DFT results

rhombohedral KRhSe2 (R-3m); r2SCAN+rVV10; unit cell volume (hexagonal axes) 269.5 Å³; number of formula units Z 3